First-principles data

r2SCAN run on CaHfV₂O₈ in I4̄m2, at 600 K finished: median mean free path of heat-carrying phonons = 6.8 nm, median speed of heat-carrying phonons = 3.0 km s⁻¹, median τph (heat carriers) = 2.1 ps
r2SCAN+rVV10 run on Y2Cl3 in C2/m, at 300 K finished: median mean free path of heat-carrying phonons = 23 nm, median speed of heat-carrying phonons = 2.2 km s⁻¹, median τph (heat carriers) = 10 ps
r2SCAN run on AuSbO₄ in Cc, at 600 K finished: median mean free path of heat-carrying phonons = 20 nm, median speed of heat-carrying phonons = 2.8 km s⁻¹, median τph (heat carriers) = 6.6 ps
r2SCAN run on SrSc2O4 in Pnma, at 300 K finished: median mean free path of heat-carrying phonons = 26 nm, median speed of heat-carrying phonons = 3.8 km s⁻¹, median τph (heat carriers) = 7.4 ps